First-principles data

## Ba7Fe5Ge2O20 (R-3m)
r2SCAN+U results
average Bader volume of Ba: 22.1 Å3
average Bader volume of Fe: 7.2 Å3
average Bader volume of Ge: 7.8 Å3
average Bader volume of O: 13.4 Å3